Crystal & Symmetry & Theory & Result & measured \\
\hline
PdIBr & P212121, orthorhombic & r2SCAN & shear modulus 7 GPa; Young's modulus 16 GPa & - \\
Ni5Si3 & P63/mcm & r2SCAN & shear modulus 65.6 GPa; Young's modulus 176 GPa; Poisson ratio 0.34; density 7.05 g/cm³; hydrostatic bulk modulus 187 GPa; universal anisotropy index 0.76 & Ni5Si3 (phase not stated): Young's modulus = 176.58 GPa \\
Ba3SrIr & Cc & r²SCAN+rVV10 & shear modulus 6.7 GPa; Young's modulus 16.8 GPa; Poisson ratio 0.25; density 4.64 g/cm³; hydrostatic bulk modulus 11.1 GPa; universal anisotropy index 0.70 & - \\
Sn2Ga4La3 & C2/m, monoclinic & r2SCAN & shear modulus 47.3 GPa; Young's modulus 114 GPa; Poisson ratio 0.20; density 6.65 g/cm³; hydrostatic bulk modulus 62.3 GPa; universal anisotropy index 0.76 & - \\
IrTi5 & Cmmm, orthorhombic & r2SCAN & shear modulus 51.9 GPa; Young's modulus 138 GPa; Poisson ratio 0.33; density 7.36 g/cm³; hydrostatic bulk modulus 137 GPa; universal anisotropy index 0.31 & - \\
Be31ZnO32 & P3m1, trigonal & r2SCAN & shear modulus 158 GPa; Young's modulus 383 GPa & - \\
ReTiCsN4 & R-3m, rhombohedral & r²SCAN+rVV10 & shear modulus 25 GPa; Young's modulus 64 GPa & - \\
InScY2C & P4/mmm, tetragonal & r2SCAN & shear modulus 74.0 GPa; Young's modulus 174 GPa; Poisson ratio 0.17; density 5.25 g/cm³; hydrostatic bulk modulus 89.0 GPa; universal anisotropy index 0.05 & - \\